DFT results

Q: What does HSE06+D3 give for monoclinic Hf3S5Se (Cm)?
A: The unit cell volume (18 atoms) is 418.8 Å³.

Q: What does r2SCAN+rVV10 give for trigonal BaLa2O4 (barium lanthanum oxide) (P3m1)?
A: The unit cell volume (35 atoms) is 616.0 Å³.

Task: estimate the DFT (r2SCAN) result for cubic intermetallic Ti3Cu (Pm-3n).
Answer: unit cell volume 123.4 Å³ and number of atoms in the cell 8

Task: estimate the DFT (r2SCAN) result for tetragonal intermetallic SrCo2Ga2 (I4/mmm).
Answer: unit cell volume 183.7 Å³, number of atoms in the cell 10 and volume per atom 18.37 Å³

Task: estimate the rVV10 result for Ta2BSe2 (R-3m).
Answer: unit cell volume (hexagonal axes) 276.1 Å³ and number of formula units Z 3

Task: estimate the Stillinger-Weber (force field) result for Cd2Hg5S4Se3 (R3m).
Answer: unit cell volume (hexagonal axes, 42 atoms) 1103 Å³

Task: estimate the MACE-MPA-0 (machine-learned potential) result for rhombohedral Hf3Nb2C5 (hafnium niobium carbide) (R-3m).
Answer: unit cell volume (hexagonal axes, 30 atoms) 362.4 Å³

Q: What does MACE-MPA-0 (machine-learned potential) give for cubic gallium orthotantalate (F-43m)?
A: The unit cell volume is 617.0 Å³, the number of atoms in the cell is 24 and the volume per atom is 25.71 Å³.